{"formula": "CrTi3Se8", "sg": "R-3m", "xc": "r²SCAN+rVV10", "cell volume (hexagonal axes, 36 atoms) [Å³]": 799.9}
{"formula": "tetragonal MgCdTe₂", "sg": "P4̄m2", "xc": "r²SCANh", "cell volume [Å³]": 137.9, "number of formula units Z": 1}
{"formula": "LiAlTe2", "sg": "I-42d", "xc": "r2SCAN meta-GGA", "cell volume (Z = 4) [Å³]": 482.6}
{"formula": "monoclinic Ag₃BiTe₄", "sg": "C2/m", "xc": "r2SCAN meta-GGA", "cell volume (16 atoms) [Å³]": 446.5, "volume per atom [Å³]": 27.91}
{"formula": "rhombohedral KRbSn₂O₃", "sg": "R3̄m", "xc": "DFT (PBEsol)", "cell volume (hexagonal axes) [Å³]": 463.9, "number of atoms in the cell": 21}
{"formula": "n = 2 Ruddlesden–Popper Sr₃Ti₂O₇", "xc": "LAK", "cell volume (24 atoms) [Å³]": 316.8, "volume per atom [Å³]": 13.20}
{"formula": "hexagonal NbNi₂Al", "sg": "P6₃/mmc", "xc": "SevenNet-0 (machine-learned potential)", "cell volume [Å³]": 110.5, "number of atoms in the cell": 8, "volume per atom [Å³]": 13.81}
{"formula": "orthorhombic BaSn₂Te₃", "sg": "Pmc2₁", "xc": "DFT (PBEsol)", "cell volume (12 atoms) [Å³]": 408.8}
{"formula": "monoclinic TiSnS₂Se₂", "sg": "Cm", "xc": "HSE06+D3(BJ)", "cell volume (Z = 2) [Å³]": 259.1}
{"formula": "RuIn3", "sg": "P42/mnm", "xc": "DFT (PBE)", "cell volume (16 atoms) [Å³]": 373.9}
{"formula": "monoclinic BaZrPbO₅", "sg": "C2/c", "xc": "DFT (PBEsol)", "cell volume (32 atoms) [Å³]": 528.4, "volume per atom [Å³]": 16.51}
{"formula": "monoclinic CsRbAuSb", "sg": "P2₁/m", "xc": "r²SCAN+rVV10", "cell volume [Å³]": 309.4, "number of atoms in the cell": 8, "volume per atom [Å³]": 38.68}
{"formula": "Rh2CoSb", "sg": "I4/mmm", "xc": "DFT (PBEsol)", "cell volume [Å³]": 113.4, "number of formula units Z": 2}
{"formula": "SrSe2", "sg": "I4/mcm", "xc": "r²SCAN+rVV10", "cell volume [Å³]": 328.0, "number of atoms in the cell": 12, "volume per atom [Å³]": 27.33}
{"formula": "trigonal K₃YNb₂O₈", "sg": "P3̄m1", "xc": "r²SCAN+D3(BJ)", "cell volume (14 atoms) [Å³]": 240.5}
{"formula": "monoclinic Ca₃Al₂N₄", "sg": "C2/m", "xc": "r2SCAN meta-GGA", "cell volume (18 atoms) [Å³]": 252.4}
{"formula": "cubic Hf₄BO₃", "sg": "Pm3̄m", "xc": "r2SCAN meta-GGA", "cell volume [Å³]": 96.38, "number of formula units Z": 1, "volume per atom [Å³]": 12.05}
{"formula": "bixbyite Sc₂O₃", "xc": "DFT (PBEsol)", "cell volume (80 atoms) [Å³]": 943.2, "volume per atom [Å³]": 11.79}
{"formula": "tetragonal IrOs₂O₆", "sg": "P4₂/mnm", "xc": "r2SCAN meta-GGA", "cell volume (18 atoms) [Å³]": 191.5, "volume per atom [Å³]": 10.64}
{"formula": "B20 RuSi", "xc": "r2SCAN meta-GGA", "cell volume [Å³]": 104.4, "number of atoms in the cell": 8}
{"formula": "hexagonal TaNbVN₃", "sg": "P6̄", "xc": "BEEF-vdW", "cell volume (6 atoms) [Å³]": 65.08}
{"formula": "YbNi4Au", "sg": "F-43m", "xc": "MACE-MPA-0 (machine-learned potential)", "cell volume [Å³]": 330.0, "number of atoms in the cell": 24}
{"formula": "orthorhombic Mo₃WRu₁₀Cu₂", "sg": "Imm2", "xc": "DFT (PBEsol)", "cell volume [Å³]": 434.5, "number of formula units Z": 2}
{"formula": "orthorhombic Ti₂NbMo₃", "sg": "Amm2", "xc": "PET-OMat-S (machine-learned potential)", "cell volume (12 atoms) [Å³]": 196.1}